According to r²SCAN+rVV10, Cs3Cd2InBr8 in P-3m1 has an electron occupation of the 5p subshell per cesium atom of 6.0, an occupied Cs 5p band centre relative to the VBM of -8.23 eV, an electron occupation of the 4d subshell per cadmium atom of 10, an occupied Cd 4d band centre relative to the VBM of -8.34 eV, an electron occupation of the 5s subshell per indium atom of 1.9 and an occupied In 5s band centre relative to the VBM of -2.49 eV.
According to r2SCAN, CsLiZnS2 in I-4m2 has an electron occupation of the 5p subshell per cesium atom of 6.0, an occupied Cs 5p band centre relative to the VBM of -7.77 eV, an electron occupation of the 3d subshell per zinc atom of 10, an occupied Zn 3d band centre relative to the VBM of -5.84 eV, an electron occupation of the 3p subshell per sulfur atom of 5.3 and an occupied S 3p band centre relative to the VBM of -1.47 eV.
At the r²SCAN+U level, Rb2InMoF6 in Fm-3m shows an electron occupation of the 4p subshell per rubidium atom of 6.0, an occupied Rb 4p band centre relative to the VBM of -10.80 eV, an electron occupation of the 5s subshell per indium atom of 1.8, an occupied In 5s band centre relative to the VBM of -1.35 eV, an electron occupation of the 5p subshell per indium atom of 0.5 and an occupied In 5p band centre relative to the VBM of -5.37 eV.
At the r2SCAN level, Ba2Au5Ga3 in Ibam shows an electron occupation of the 5p subshell per barium atom of 6.0, a Ba 5p-band center vs. E_F (occupied states) of -13.73 eV, an electron occupation of the 5d subshell per gold atom of 9.7, an Au 5d-band center vs. E_F (occupied states) of -4.77 eV, an electron occupation of the 4s subshell per gallium atom of 1.5 and a Ga 4s-band center vs. E_F (occupied states) of -6.28 eV.